First-principles data

MVS gives ScGa<sub>2</sub>YN<sub>4</sub> (Pmm2) a lowest photon energy hν with α ≥ 10 μm⁻¹ of 3.678 eV, a 589 nm reflectivity of 19.11 %, a real refractive index (589 nm) of 2.554, an optical constant k at λ = 589 nm of 0.000, a real refractive index (193 nm) of 2.080 and an optical constant k at λ = 193 nm of 1.581.

HSE gives In<sub>4</sub>Al<sub>2</sub>P<sub>3</sub>As<sub>3</sub> (P3m1) a lowest photon energy hν with α ≥ 10 μm⁻¹ of 2.861 eV, a 589 nm reflectivity of 28.65 %, a real refractive index (589 nm) of 3.295, an optical constant k at λ = 589 nm of 0.161, a real refractive index (193 nm) of 1.573 and an optical constant k at λ = 193 nm of 2.833.

r2SCAN-L gives LiCu3ZrTe4 (P-43m) (+3.6% shear strain between [001] and [110]) a lowest photon energy hν with α ≥ 10 μm⁻¹ of 2.104 eV, a 589 nm reflectivity of 37.36 %, a real refractive index (589 nm) of 4.088, an optical constant k at λ = 589 nm of 0.467, a real refractive index (193 nm) of 2.040 and an optical constant k at λ = 193 nm of 2.011.

r2SCANh gives YbI<sub>2</sub> (Pnnm) (+5.4% shear deformation between [001] and [100]) a lowest photon energy hν with α ≥ 10 μm⁻¹ of 5.606 eV, a 589 nm reflectivity of 10.62 %, a real refractive index (589 nm) of 1.967, an optical constant k at λ = 589 nm of 0.000, a real refractive index (193 nm) of 2.686 and an optical constant k at λ = 193 nm of 1.061.

HSE06+D3 predicts that skippenite (Bi<sub>2</sub>Se<sub>2</sub>Te) (+2.4% [0001] uniaxial strain) has a lowest photon energy hν with α ≥ 10 μm⁻¹ of 1.864 eV, a 589 nm reflectivity of 52.48 %, a real refractive index (589 nm) of 5.872, an optical constant k at λ = 589 nm of 1.486, a real refractive index (193 nm) of 0.924 and an optical constant k at λ = 193 nm of 1.610.

r²SCAN predicts that Cs<sub>2</sub>AlGaC<sub>4</sub>O<sub>12</sub> (P-1) (+2% uniaxial deformation along [100], cell otherwise fixed) has a lowest photon energy hν with α ≥ 10 μm⁻¹ of 5.851 eV, a 589 nm reflectivity of 6.320 %, a real refractive index (589 nm) of 1.672, an optical constant k at λ = 589 nm of 0.000, a real refractive index (193 nm) of 1.977 and an optical constant k at λ = 193 nm of 0.275.

HSE gives Al<sub>3</sub>BNP<sub>3</sub> (Cm) (under biaxial strain of +2% in the (010) plane, other dimensions fixed) a lowest photon energy hν with α ≥ 10 μm⁻¹ of 3.076 eV, a 589 nm reflectivity of 26.67 %, a real refractive index (589 nm) of 3.134, an optical constant k at λ = 589 nm of 0.081, a real refractive index (193 nm) of 2.433 and an optical constant k at λ = 193 nm of 2.709.

SOGGA11-X predicts that Mg2Zn2S2TeSe (Pm) has a lowest photon energy hν with α ≥ 10 μm⁻¹ of 5.566 eV, a 589 nm reflectivity of 12.76 %, a real refractive index (589 nm) of 2.111, an optical constant k at λ = 589 nm of 0.000, a real refractive index (193 nm) of 3.088 and an optical constant k at λ = 193 nm of 0.460.

mBEEF predicts that CdI<sub>3</sub> (C2) (under biaxial strain of +2.4% in the (100) plane, other dimensions fixed) has a lowest photon energy hν with α ≥ 10 μm⁻¹ of 2.608 eV, a 589 nm reflectivity of 18.11 %, a real refractive index (589 nm) of 2.482, an optical constant k at λ = 589 nm of 0.000, a real refractive index (193 nm) of 2.114 and an optical constant k at λ = 193 nm of 0.526.

mTASK predicts that K6OSe2 (P-3m1) has a lowest photon energy hν with α ≥ 10 μm⁻¹ of 6.726 eV, a 589 nm reflectivity of 5.134 %, a real refractive index (589 nm) of 1.586, an optical constant k at λ = 589 nm of 0.000, a real refractive index (193 nm) of 1.987 and an optical constant k at λ = 193 nm of 0.048.

GGA-PBEsol predicts that MgPbP2 (I-42d) has a lowest photon energy hν with α ≥ 10 μm⁻¹ of 1.314 eV, a 589 nm reflectivity of 35.73 %, a real refractive index (589 nm) of 3.251, an optical constant k at λ = 589 nm of 1.471, a real refractive index (193 nm) of 1.361 and an optical constant k at λ = 193 nm of 2.343.

r²SCAN predicts that Ba<sub>2</sub>CuInO<sub>3</sub>S (P4/nmm) (+4.5% shear deformation between [110] and [001]) has a lowest photon energy hν with α ≥ 10 μm⁻¹ of 2.931 eV, a 589 nm reflectivity of 17.54 %, a real refractive index (589 nm) of 2.430, an optical constant k at λ = 589 nm of 0.149, a real refractive index (193 nm) of 2.560 and an optical constant k at λ = 193 nm of 1.032.

HSE predicts that Sr<sub>2</sub>CuN<sub>2</sub>O<sub>8</sub> (C2/m) has a lowest photon energy hν with α ≥ 10 μm⁻¹ of 3.909 eV, a 589 nm reflectivity of 7.429 %, a real refractive index (589 nm) of 1.749, an optical constant k at λ = 589 nm of 0.000, a real refractive index (193 nm) of 1.749 and an optical constant k at λ = 193 nm of 0.149.